Computed values

Q: What does r²SCAN+rVV10 give for Bi₃Nd₅ (P6₃/mcm, #193)?
A: The Nd 5d electron count per atom (filled states) is 2.2, the occupied Nd 5d band centre relative to EF is -1.60 eV, the Bi 6s electron count per atom (filled states) is 1.6, the occupied Bi 6s band centre relative to EF is -11.09 eV, the Bi 6p electron count per atom (filled states) is 3.6 and the occupied Bi 6p band centre relative to EF is -2.69 eV.

Q: What does DD-r²SCANH give for ZnMgLi₂K₂Te₄ (Cm, #8)?
A: The computed Eg is 2.71 eV.